Simulation summary

orthorhombic V3Ni2Rh3 (Pmmm) by r2SCAN (remark: metallic, and in good metals electrons carry most of the heat) -> bulk/shear modulus ratio 2.06, longitudinal speed of sound 6.40 km/s, transverse sound velocity 3.47 km/s, average sound velocity 3.88 km/s, Debye temperature (ΘD) 496 K, κL,min 1.4 W m⁻¹ K⁻¹
tetragonal Ni12PtGa3 (P4/mmm) by r2SCAN (remark: metallic, and in good metals electrons carry most of the heat) -> bulk/shear modulus ratio 2.30, longitudinal speed of sound 5.65 km/s, transverse sound velocity 2.97 km/s, average sound velocity 3.32 km/s, Debye temperature (ΘD) 440 K, κL,min 1.3 W m⁻¹ K⁻¹
orthorhombic CuCrHfSe4 (Imma) by r2SCAN -> bulk/shear modulus ratio 2.33, longitudinal speed of sound 4.25 km/s, transverse sound velocity 2.22 km/s, average sound velocity 2.48 km/s, Debye temperature (ΘD) 265 K, κL,min 0.62 W m⁻¹ K⁻¹
orthorhombic Ba7Ge6 (Pnma) by r2SCAN (remark: metallic, and in good metals electrons carry most of the heat) -> bulk/shear modulus ratio 1.56, longitudinal speed of sound 3.18 km/s, transverse sound velocity 1.87 km/s, average sound velocity 2.07 km/s, Debye temperature (ΘD) 188 K, κL,min 0.36 W m⁻¹ K⁻¹
orthorhombic CoB (Pnma) by r2SCAN -> bulk/shear modulus ratio 1.98, longitudinal speed of sound 8.44 km/s, transverse sound velocity 4.64 km/s, average sound velocity 5.17 km/s, Debye temperature (ΘD) 785 K, κL,min 2.6 W m⁻¹ K⁻¹; vs experimental value: Debye temperature 696 K (calorimetric, low-temperature specific heat)
orthorhombic V6W5Al (Immm) by r2SCAN (remark: metallic, and in good metals electrons carry most of the heat) -> bulk/shear modulus ratio 2.72, longitudinal speed of sound 5.44 km/s, transverse sound velocity 2.70 km/s, average sound velocity 3.03 km/s, Debye temperature (ΘD) 371 K, κL,min 1.0 W m⁻¹ K⁻¹
tetragonal URu2Si2 (I4/mmm) by r2SCAN (remark: metallic, and in good metals electrons carry most of the heat) -> bulk/shear modulus ratio 1.82, longitudinal speed of sound 5.41 km/s, transverse sound velocity 3.05 km/s, average sound velocity 3.39 km/s, Debye temperature (ΘD) 396 K, κL,min 0.99 W m⁻¹ K⁻¹
orthorhombic Cu2MnSiS4 (Pmn21) by r2SCAN -> bulk/shear modulus ratio 2.68, longitudinal speed of sound 5.64 km/s, transverse sound velocity 2.82 km/s, average sound velocity 3.16 km/s, Debye temperature (ΘD) 357 K, κL,min 0.90 W m⁻¹ K⁻¹
monoclinic VMo4 (C2/m) by r2SCAN (remark: metallic, and in good metals electrons carry most of the heat) -> bulk/shear modulus ratio 2.28, longitudinal speed of sound 6.56 km/s, transverse sound velocity 3.45 km/s, average sound velocity 3.86 km/s, Debye temperature (ΘD) 465 K, κL,min 1.2 W m⁻¹ K⁻¹
tetragonal Y5Au4In (P4/mmm) by r2SCAN (remark: metallic, and in good metals electrons carry most of the heat) -> bulk/shear modulus ratio 2.60, longitudinal speed of sound 3.70 km/s, transverse sound velocity 1.87 km/s, average sound velocity 2.09 km/s, Debye temperature (ΘD) 217 K, κL,min 0.50 W m⁻¹ K⁻¹
NaYbS2 (R-3m) by r2SCAN -> bulk/shear modulus ratio 1.54, longitudinal speed of sound 4.28 km/s, transverse sound velocity 2.53 km/s, average sound velocity 2.80 km/s, Debye temperature (ΘD) 297 K, κL,min 0.66 W m⁻¹ K⁻¹
Ag4Zn2Al3 (C2/m) by r2SCAN (remark: metallic, and in good metals electrons carry most of the heat) -> bulk/shear modulus ratio 2.90, longitudinal speed of sound 4.44 km/s, transverse sound velocity 2.16 km/s, average sound velocity 2.42 km/s, Debye temperature (ΘD) 285 K, κL,min 0.76 W m⁻¹ K⁻¹